Computed values

With r²SCAN, we obtain for BaMo2H8 (space group Cm) an interband ε2 (0.5 eV) of 2.4, an interband ε2 (0.75 eV) of 6.3, an interband ε2 (1 eV) of 10, an interband ε2 (1.25 eV) of 14, an interband ε2 (1.5 eV) of 17 and an interband ε2 (2 eV) of 7.4.
Calculations on RhPdZn₂ (space group P4/mmm) with r²SCAN yield an interband ε2 (0.5 eV) of 15, an interband ε2 (0.75 eV) of 19, an interband ε2 (1 eV) of 21, an interband ε2 (1.25 eV) of 23, an interband ε2 (1.5 eV) of 22 and an interband ε2 (2 eV) of 18.
Calculations on elemental cerium (space group Cmcm) with r²SCAN yield an interband ε2 (0.5 eV) of 136, an interband ε2 (0.75 eV) of 95, an interband ε2 (1 eV) of 71, an interband ε2 (1.25 eV) of 56, an interband ε2 (1.5 eV) of 47 and an interband ε2 (2 eV) of 34.
With r2SCAN+rVV10, we obtain for BaSrCuGe (space group R3m) an interband ε2 (0.5 eV) of 27, an interband ε2 (0.75 eV) of 21, an interband ε2 (1 eV) of 24, an interband ε2 (1.25 eV) of 15, an interband ε2 (1.5 eV) of 12 and an interband ε2 (2 eV) of 8.9.
With r²SCAN, we obtain for ScGaGe (space group Cmcm) an interband ε2 (0.5 eV) of 75, an interband ε2 (0.75 eV) of 56, an interband ε2 (1 eV) of 39, an interband ε2 (1.25 eV) of 28, an interband ε2 (1.5 eV) of 24 and an interband ε2 (2 eV) of 21.
With r²SCAN, we obtain for L12 yttrium trialuminide an interband ε2 (0.5 eV) of 3.4, an interband ε2 (0.75 eV) of 6.5, an interband ε2 (1 eV) of 12, an interband ε2 (1.25 eV) of 15, an interband ε2 (1.5 eV) of 16 and an interband ε2 (2 eV) of 34.
With r²SCAN, we obtain for Y₂ZnGa (space group P4/mmm) an interband ε2 (3 eV) of 15 and an interband ε2 (5 eV) of 5.9.
With r²SCAN, we obtain for Mg₃PdGa (space group Pmmn) an interband ε2 (0.5 eV) of 29, an interband ε2 (0.75 eV) of 26, an interband ε2 (1 eV) of 26, an interband ε2 (1.25 eV) of 25, an interband ε2 (1.5 eV) of 31 and an interband ε2 (2 eV) of 22.